Calculated properties

Within r2SCAN meta-GGA, SrTaAsO6 in P312 is found to have an optical permittivity ε_opt of 3.61, an ionic contribution to the dielectric constant of 9.85, a n of 1.90, a birefringence of 0.271, a reflectance in the transparent region below the gap of 0.096 and an electronic polarisability of 13.5 Å³ per formula unit.

Within HSE06 hybrid DFT, SrCaLaSbO6 in Pc is found to have an optical permittivity ε_opt of 3.63, a n of 1.91, a birefringence of 0.024, a reflectance in the transparent region below the gap of 0.097 and an electronic polarisability of 15.7 Å³ per formula unit.

Within r2SCAN meta-GGA, Ca4MgS5 in Immm is found to have an optical permittivity ε_opt of 4.69, a n of 2.17, a birefringence of 0.003, a reflectance in the transparent region below the gap of 0.136, an electronic polarisability of 29.0 Å³ per formula unit and a highest polar longitudinal optical phonon frequency of 367 cm⁻¹.

Within r2SCAN+U and HSE06, Ni2V2O7 in P21/c is found to have an optical permittivity ε_opt of 4.45, an ionic contribution to the dielectric constant of 3.94, a n of 2.11, a birefringence of 0.124, a reflectance in the transparent region below the gap of 0.127 and an electronic polarisability of 16.0 Å³ per formula unit.

Ba2As6O11 in P1 was studied in r2SCAN meta-GGA, where its optical permittivity ε_opt equals 3.65, its ionic contribution to the dielectric constant equals 8.21, its n equals 1.91, its birefringence equals 0.153, its reflectance in the transparent region below the gap equals 0.098 and its electronic polarisability equals 36.0 Å³ per formula unit.

When YMnO3 (hexagonal, P63cm) is measured, the refractive index is 4 (far infrared, 15 to 50 cm-1, far-infrared transmission). orthorhombic YMnO3 was studied in r2SCAN+U and HSE06, where its optical permittivity ε_opt equals 4.92, its ionic contribution to the dielectric constant equals 12.3, its n equals 2.22, its birefringence equals 0.085, its reflectance in the transparent region below the gap equals 0.143 and its electronic polarisability equals 7.69 Å³ per formula unit.

Within r2SCAN+U and HSE06, Ba3Zr2MoO9 in C2/m is found to have an optical permittivity ε_opt of 4.77, an ionic contribution to the dielectric constant of 31.8, a n of 2.18, a birefringence of 0.022, a reflectance in the transparent region below the gap of 0.138 and an electronic polarisability of 28.8 Å³ per formula unit.

SmTiO3 in Pnma was studied in HSE06 hybrid DFT, where its optical permittivity ε_opt equals 4.92, its n equals 2.22, its birefringence equals 0.055, its reflectance in the transparent region below the gap equals 0.143 and its electronic polarisability equals 8.15 Å³ per formula unit.